yellow thallium monoiodide; LDA; cell volume V (Z = 4) 283.2 Å³
GaIn2SbN4 (Cm); PET-OMat-S (machine-learned potential); cell volume V 248.4 Å³; number of atoms in the cell 16
monoclinic titanium(II) oxide; SevenNet-l3i5 (machine-learned potential); volume of the conventional unit cell (Z = 10) 217.6 Å³; volume per atom 10.88 Å³
AlCuPt (Imm2); EAM (force field) (remark: doubtful: it relaxed to a cell whose proportions differ from the given one's by over 8%); volume of the conventional unit cell 82.68 Å³; number of atoms in the cell 6; volume per atom 13.78 Å³
MoTa2O6 (P42/mnm); PET-MAD-S 1.6 (machine-learned potential); volume of the conventional unit cell 207.7 Å³; number of atoms in the cell 18
Sb2S2Te (I4/mmm); PET-OMat-S (machine-learned potential); volume of the unit cell 259.0 Å³; number of formula units Z 2; volume per atom 25.90 Å³
AlB2-type Zn2Sc; PBEsol; unit-cell volume 49.90 Å³; number of formula units Z 1; volume per atom 16.63 Å³
CaK2RbI5 (Immm); r²SCAN+rVV10; unit-cell volume 836.8 Å³; number of atoms in the cell 18
rutile NbO2 (P42/mnm); PBEsol; unit-cell volume (Z = 2) 69.82 Å³
Al3TaTi2 (P2/m); r2SCAN; volume of the conventional unit cell (6 atoms) 97.18 Å³
Ga2BeO4 (R-3); r2SCAN; unit cell volume (hexagonal axes) 1407 Å³; number of formula units Z 18
Pt3NiMg4 (I4/mmm); r2SCAN; cell volume V (16 atoms) 241.0 Å³
PtTaS3Se (P3m1); r²SCAN+rVV10; cell volume V (6 atoms) 120.7 Å³
In2HgGeN4 (I-42m); r2SCAN; conventional cell volume (Z = 2) 232.5 Å³
AlGa3N3As (Cm); PBEsol; unit cell volume 215.5 Å³; number of atoms in the cell 16
CaMn3O6 (R3); r²SCAN+U; unit-cell volume (hexagonal axes) 325.2 Å³; number of formula units Z 3
TiScB4 (P6/mmm); PBEsol; cell volume (Z = 1) 54.36 Å³
WBaNF5 (Pmn21); HSE06; unit cell volume 243.5 Å³; number of formula units Z 2; volume per atom 15.22 Å³
KScSe2 (R3m); MACE-MPA-0 (machine-learned potential); conventional cell volume (hexagonal axes) 349.4 Å³; number of formula units Z 3
RhYTe (F-43m); rev-vdW-DF2; unit-cell volume 279.9 Å³; number of atoms in the cell 12
BeRh2Ti (Fm-3m); r2SCAN; volume of the unit cell (Z = 4) 203.4 Å³; volume per atom 12.71 Å³
In2V3NbB (Fd-3m); PBE; volume of the unit cell 1774 Å³; number of formula units Z 16; volume per atom 15.84 Å³
Nb4C5 (I4/m); PET-OMat-S (machine-learned potential); unit-cell volume 220.9 Å³; number of atoms in the cell 18; volume per atom 12.27 Å³
stannous selenide (R-3m); HSE06+D3; volume of the conventional unit cell (hexagonal axes) 322.0 Å³; number of formula units Z 6
Co2Ni2Cu (P-3m1); r2SCAN; unit cell volume 53.80 Å³; number of formula units Z 1
Li2AgAl (F-43m); PBEsol; cell volume V 241.5 Å³; number of formula units Z 4; volume per atom 15.09 Å³
Bi2Ge3O9 (P63/m); revPBE; unit cell volume (28 atoms) 470.1 Å³
Nb6As5P (C2); PET-OMAD-S (machine-learned potential); volume of the conventional unit cell (Z = 2) 406.5 Å³
TaScN2O (P4mm); HSE06; cell volume V 70.67 Å³; number of atoms in the cell 5
ScAg2 (I4/mmm); vdW-DF2; volume of the conventional unit cell 124.0 Å³; number of formula units Z 2
InSc4LaN6 (C2/m); PBEsol; unit cell volume (Z = 2) 303.3 Å³
columbium; PBEsol; unit cell volume (2 atoms) 35.47 Å³